Task: estimate the r2SCAN+rVV10 shifted to the HSE06 gap result for Sr₄Bi₂S [Cmce, orthorhombic].
Answer: n (E ∥ a, λ = 589 nm) 3.84, b-axis refractive index at 589 nm 3.35 and nc(589 nm) 3.62

Q: What does MS2 give for TlAlPSb [Pmm2, orthorhombic] (remark: doubtful: it includes the strain energy of another functional's geometry)?
A: The ΔHf is 0.0 eV/atom.

Task: estimate the r2SCAN meta-GGA result for Sr₂In₃Sn [Cm, monoclinic].
Answer: shortest In–In distance 2.95 Å, minimum In–Sn interatomic distance 3.03 Å, minimum Sr–In interatomic distance 3.45 Å and minimum Sr–Sn interatomic distance 3.48 Å

Q: What does r2SCAN+U give for LaCrO₄ [P2₁/c, monoclinic]?
A: The La a-axis RMS displacement at 298 K is 0.078 Å, the RMS atomic displacement (La, b axis, 298 K) is 0.077 Å, the La c-axis RMS displacement at 298 K is 0.080 Å, the Cr a-axis RMS displacement at 298 K is 0.067 Å, the RMS atomic displacement (Cr, b axis, 298 K) is 0.077 Å and the Cr c-axis RMS displacement at 298 K is 0.076 Å.

Q: What does r2SCAN meta-GGA give for BaMgZn₂ [R3m, rhombohedral] (+2% uniaxial strain along [0001])?
A: The V/N is 28 Å^3/atom.

Task: estimate the r2SCAN meta-GGA result for VNi₃/diamond(110).
Answer: interface energy per unit area 4.00 J/m²

Q: What does r2SCAN meta-GGA give for Rb₂InScS₄ [P2/m, monoclinic]?
A: The static dielectric constant is 14.

Task: estimate the r2SCAN+rVV10 with HSE06 band edges result for a nitrogen dopant on a tellurium site (NTe) in wurtzite MgTe (in the growth that favours it most).
Answer: formation energy with the Fermi level at midgap 1.38 eV

Task: estimate the DFT (PBEsol) result for Pt₂PbGe₂ [P6₃/mmc, hexagonal].
Answer: density of states N(E) averaged over approximately EF ± 0.2 eV 0.372 states/eV per atom, Hill shear modulus 34.70 GPa, Young's modulus E in the Hill approximation 94.97 GPa, stiffness matrix element C11 159.6 GPa, stiffness matrix element C12 110.4 GPa and stiffness matrix element C13 87.91 GPa

Task: estimate the r2SCAN meta-GGA result for MgPd₂Pt₄ [C2/m, monoclinic].
Answer: PDOS(EF) of palladium 4d orbitals per eV per atom of Pd 1.22 and PDOS(EF) of platinum 5d orbitals per eV per atom of Pt 1.19

Task: estimate the r2SCAN meta-GGA result for Au₃GeS₄ [I4̄2m, tetragonal].
Answer: density of states N(E) averaged over approximately EF ± 0.2 eV 0.592 states/eV per atom

Task: estimate the r2SCAN meta-GGA result for ZnCd₃Se₂Te₂ [Amm2, orthorhombic].
Answer: lowest optical phonon frequency at Γ (imaginary shown as negative) 30.31 1/cm, isotropic average of the lattice thermal conductivity tensor at 300 K 3.842 W/(m K) and average κL at 300 K (isotopically pure) 3.893 W/(m K)

Q: What does r2SCAN meta-GGA give for FeNi₆Zn₅ [Cmmm, orthorhombic]?
A: The magnetic moment per atom is 0.0 μB/atom.

Q: What does r2SCAN meta-GGA give for Lu₅Sn₃O [P6₃/mcm, hexagonal]?
A: The color coordinate L* is 73, the CIELAB a* (+ red, − green) is -1, the b* (CIELAB color) is -1 and the chroma in the CIE L*a*b* colour space is 1.

Q: What does r2SCAN meta-GGA give for RuIrGa₂ [Fm3̄m, cubic]?
A: The C_abs/V of a small sphere in water (400–700 nm) is 14 μm²/μm³ and the C_abs/V of a small sphere in water (700–1350 nm) is 12 μm²/μm³.

Task: estimate the r2SCAN meta-GGA result for DyNiBi [F-43m].
Answer: high-frequency dielectric constant ε∞ 19.8, ionic dielectric constant 2.85, n 4.45, birefringence 0.000, optical reflectivity at photon energies below Eg 0.401 and αe 13.7 Å³ per formula unit

Task: estimate the r2SCAN with HSE06 band edges result for Ni on Cu's site in BaCu2Se2 [Pnma] (site 4c at 0.08 0.25 0.46, in the growth that favours it most).
Answer: defect formation energy of the +1 charge state for EF at the valence band edge 0.24 eV, defect formation energy of the 0 charge state for EF at the valence band edge 0.74 eV and defect formation energy of the -1 charge state for EF at the valence band edge 1.87 eV

Task: estimate the r2SCAN meta-GGA result for TiTaCAs [P6₃mc, hexagonal].
Answer: ΔHf -0.9 eV/atom

Task: estimate the r2SCAN meta-GGA result for Rh₄Cu₃Sb [I4/mmm, tetragonal].
Answer: per-atom electron population of the occupied Rh(4d) states 8.5, band center ε_4d − EF of occupied Rh states -2.37 eV, per-atom electron population of the occupied Cu(3d) states 9.7, band center ε_3d − EF of occupied Cu states -2.37 eV, per-atom electron population of the occupied Sb(5s) states 1.4 and band center ε_5s − EF of occupied Sb states -10.83 eV

Task: estimate the r2SCAN meta-GGA result for Ra₂PtH₆ [Cmce, orthorhombic].
Answer: principal EFG component Vzz at the Ra site 5.01 ×10²¹ V/m² and EFG asymmetry parameter η at the Ra site 0.05

Task: estimate the r2SCAN+rVV10 result for Cs2HoTmSe4 [P2/m].
Answer: electron effective mass m* 0.45 mₑ

Q: What does DFT (PBEsol) give for Au substituting for Pd in Hf2FePdCu2Al2 [Pmm2] (1 in 4)?
A: The density of states N(E) averaged over approximately EF ± 0.4 eV is 0.526 states/eV per atom, the total spin moment per cell is 0.000 μ_B and the max. atomic spin moment ms is 1.331 μ_B.

Task: estimate the r2SCAN meta-GGA result for ScNi₉Sn₂ [P4/mmm, tetragonal].
Answer: principal EFG component Vzz at the Sc site 0.84 ×10²¹ V/m², EFG asymmetry parameter η at the Sc site 0.00, magnitude of e²qQ/h at the Sc site 4.49 MHz, highest zero-field quadrupole resonance frequency of the Sc nuclei 0.962 MHz, principal EFG component Vzz at the Sn site 0.37 ×10²¹ V/m² and EFG asymmetry parameter η at the Sn site 0.00

Q: What does r2SCAN meta-GGA give for MgMo₂O₇ [P2₁, monoclinic]?
A: The largest purely electronic Pockels coefficient rel is 0.81 pm/V.